Computed values

compound; symmetry; expt.; functional; remark; formation energy [eV per atom]
Sr5Bi2OS; P4/mmm, tetragonal; -; r2SCAN+rVV10; -; -1.8
Sc2Pd4ZnSn; R-3m, rhombohedral; -; DFT-r2SCAN; -; -0.8
CaHfN2; P4/nmm, tetragonal; -; DFT (LDA); doubtful: it includes the strain energy of another functional's geometry; -1.7
Ga2GeTe; I-42d, tetragonal; -; DFT-r2SCAN; -; -0.2
Rh8Pt3; C2/m, monoclinic; -; DFT-r2SCAN; -; 0.0
manganous chloride (MnCl2); Fd-3m, cubic; MnCl2 (R-3m): formation enthalpy -481.3 kJ/mol, or -1.663 eV/atom (298 K); r2SCAN+U+rVV10; -; -1.6
CaPtTeO6; P312, trigonal; -; r2SCAN+rVV10; -; -1.6
Ti6Nb3Pd; P21/m, monoclinic; -; DFT-r2SCAN; -; -0.1
ferrous niobate (FeNb2O6); P42/mnm, tetragonal; -; r2SCAN+U; -; -2.7
KLiCuI3; P21/m; -; r2SCAN+rVV10; -; -1.1
PbGe12Si3; P3m1, trigonal; -; PET-OMAD-S (machine-learned potential); -; 0.1
MgZnSn; F-43m, cubic; -; AM05+SOC; -; -0.1